Simulation summary

crystal & space group & functional & result \\
\hline
tetragonal Rh2IrSb & I4/mmm & LDA & unit cell volume (8 atoms) 119.8 Å³ \\
monoclinic Hg3Al3Sb3SO2 & Cm & PBEsol & unit cell volume 638.5 Å³; number of atoms in the cell 24; volume per atom 26.60 Å³ \\
monoclinic K2Cd2OSe2 & C2/m & MACE-MPA-0 (machine-learned potential) & unit cell volume 374.3 Å³; number of atoms in the cell 14 \\
trigonal FrAgSnCl6 & P312 & HISS & unit cell volume 320.7 Å³; number of atoms in the cell 9 \\
triclinic VPd5Pt5 & P1 & r²SCAN & unit cell volume (11 atoms) 163.8 Å³ \\
tetragonal LaNi2PbSi & I4mm & PBE & unit cell volume 195.0 Å³; number of atoms in the cell 10 \\
L10 IrMn & P4/mmm & PBE & unit cell volume (2 atoms) 26.50 Å³; volume per atom 13.25 Å³ \\
orthorhombic MnFe & Cmme & MEAM (force field) & unit cell volume (Z = 4) 96.14 Å³ \\
211 MAX phase Nb2AlC & - & SevenNet-l3i5 (machine-learned potential) & unit cell volume (Z = 2) 118.5 Å³; volume per atom 14.81 Å³ \\
Zr2TiSiO8 & I-4m2 & MACE-MPA-0 (machine-learned potential) & unit cell volume (Z = 2) 289.7 Å³ \\
cubic NbW3 & Fm-3m & PET-OMAD-S (machine-learned potential) & unit cell volume (Z = 4) 257.5 Å³; volume per atom 16.10 Å³ \\
BaMgS2 & Pmmn & MACE-MPA-0 (machine-learned potential) & unit cell volume (Z = 2) 207.6 Å³ \\
hexagonal MgTi3B8 & P6/mmm & PBEsol & unit cell volume 103.0 Å³; number of atoms in the cell 12 \\
tetragonal Cd3SnP2S2 & P-4m2 & r2SCAN+rVV10 & unit cell volume 201.0 Å³; number of formula units Z 1 \\
orthorhombic Cr4Pd & Fmmm & r²SCAN & unit cell volume (Z = 4) 242.7 Å³; volume per atom 12.14 Å³ \\
hexagonal YSeH & P63/mmc & r²SCAN & unit cell volume 100.4 Å³; number of formula units Z 2; volume per atom 16.73 Å³ \\